Computed values

ordered Cs$_{0.5}$Na$_{2.5}$P [Immm, #71] / LAK / cell volume: 490.4 Å³ / number of atoms in the cell: 16 / volume per atom: 30.65 Å³
β-tantalum metal [P4$_2$/mnm, #136] / SevenNet-l3i5 (machine-learned potential) / cell volume: 561.3 Å³ / number of atoms in the cell: 30
Pb$_4$Sn$_2$Ta$_2$O$_{13}$ [Imm2, #44] / PBEsol / cell volume: 597.2 Å³ / number of atoms in the cell: 42 / volume per atom: 14.22 Å³
Au2Zn2Sb [I4/mmm] / r2SCAN / cell volume: 187.9 Å³ / number of atoms in the cell: 10